- KB₃N₂H₁₂ (space group Cmcm): DFT-r2SCAN hull distance 67 meV/atom, cohesive energy of the solid 3.56 eV per atom, density 1.03 g/cm³
- Li₂AcPuSe₄ (space group P2/m): r2SCAN+rVV10 hull distance 61 meV/atom, cohesive energy of the solid 4.52 eV per atom, density 6.44 g/cm³, formation enthalpy with spin-orbit coupling -1.809 eV per atom
- GaMo4Te4Se4 (space group F-43m): DFT-r2SCAN hull distance 0.0 meV/atom, cohesive energy of the solid 3.97 eV per atom, density 6.86 g/cm³, formation enthalpy with spin-orbit coupling -0.539 eV per atom
- HfVI₆ (space group P3̄1m): r2SCAN+U+rVV10 hull distance 1 meV/atom, density 5.46 g/cm³, formation enthalpy with spin-orbit coupling -0.913 eV per atom
- NaTl₂PuCl₆ (space group P2₁/c): r2SCAN+rVV10 hull distance 36 meV/atom, cohesive energy of the solid 3.66 eV per atom, density 5.14 g/cm³, formation enthalpy with spin-orbit coupling -1.869 eV per atom
- CuCdVO₄ (space group Cmcm): DFT-r2SCAN hull distance 27 meV/atom, cohesive energy of the solid 4.79 eV per atom, density 5.53 g/cm³
- RbAu(SO₄)₂ (space group P1̄): DFT-r2SCAN hull distance 0.0 meV/atom, cohesive energy of the solid 4.06 eV per atom, density 4.43 g/cm³, formation enthalpy with spin-orbit coupling -1.337 eV per atom
- Rb₂TlGe₂Cl₇ (space group C2/m): r2SCAN+rVV10 hull distance 58 meV/atom, cohesive energy of the solid 3.23 eV per atom, density 3.56 g/cm³, formation enthalpy with spin-orbit coupling -1.431 eV per atom